Calculated properties

DFT-r2SCAN gives ZrFe₄Al₈ (I4/mmm) a dω/dP of the highest-frequency phonon of 5.0 cm-1/GPa, a Grüneisen parameter of the highest-frequency mode of 1.54, a minimum mode Grüneisen parameter γ_min (ω ≥ 50 cm-1) of 0.83 and a bulk modulus (K) of 129 GPa. DFT-r2SCAN predicts that TlYTe₂ (R3̄m) has a heat of formation of -1.26 eV/atom. r2SCAN+rVV10 with dielectric-dependent hybrid r2SCAN band edges gives CdSiAs₂(101) with a ZnGeAs₂(101) overlayer, fit 2 (remark: not checked against measurements) a valence-band offset (film minus the substrate) of 0.31 eV and a conduction-band offset (film minus the substrate) of -0.25 eV. MACE-MPA-0+D3(BJ) (machine-learned potential) gives Ga2BP3 (Imm2) an isotropic shear modulus μ (Hill approximation) of 44.64 GPa, a Young's modulus (Voigt–Reuss–Hill average) of 114.9 GPa, a Poisson's ratio (Voigt–Reuss–Hill average) of 0.287, a theoretical Vickers hardness (Hv, empirical model) of 6.740 GPa, a longitudinal sound speed in the polycrystalline material of 6.122 km s⁻¹ and a transverse elastic wave velocity in the polycrystal of 3.346 km s⁻¹. DFT-PBEsol predicts that PbBi₂TiO₆ (R3) has a minimum optical phonon frequency ω_min at the Γ point (imaginary modes negative) of 76.27 cm⁻¹, an ε∞ (isotropic average) of 7.589, a directionally averaged long-wavelength refractive index of 2.755 and an optical anisotropy Δn (ne − no) of -0.225. HSEsol gives Sr2Cu2Al (R-3m) (+1.2% biaxial strain in the (0001) plane) a near-Fermi-level density of states (DOS, window half-width ≈ 0.2 eV) of 0.515 states/eV per atom. r2SCAN+rVV10 predicts that C₁₁H₁₅N₅S (P1̄) has a rigidity modulus of 6.0 GPa, a Young's modulus of 15.9 GPa, a Poisson ratio (ν) of 0.32, a density ρ of 1.42 g/cm^3, an incompressibility K of 13.5 GPa and a universal anisotropy factor AU of 2.2. DFT-PBEsol predicts that NbCoMo₄ (Cmm2) (under biaxial strain of +0.8% in the (001) plane) has a near-Fermi-level density of states (DOS, window half-width ≈ 0.2 eV) of 0.761 states/eV per atom, a strain-induced change in total energy of 2.365 meV atom⁻¹ and a mean in-plane normal stress in the tension-positive convention of 3.104 GPa. DFT-HSE06 gives FeCo₂Pb (Fm3̄m) a minimum optical phonon frequency ω_min at the Γ point (imaginary modes negative) of 125.4 cm⁻¹. r2SCAN+rVV10 predicts that Mg₃Ga₂Te₄ (I4₁/amd) has an atomic volume of 31.6 A^3/atom. DFT-r2SCAN predicts that Cr₂MnFe (Pmmm) has an average Cr Bader charge of 0.23 e, an average Mn Bader charge of 0.08 e and an average Fe Bader charge of -0.55 e. DFT-r2SCAN predicts that PdCuAg₄ (C2/m) has an unscreened Drude plasma energy of 7.80 eV, a smallest principal Drude plasma energy ħω_p of 7.67 eV, a −ε1/ε2 at 633 nm of 1.0, a solar absorptance at zero transmittance of 24 %, a daylight transmission at 10 nm thickness of 41 % and a width of the hyperbolic region of 0.00 eV.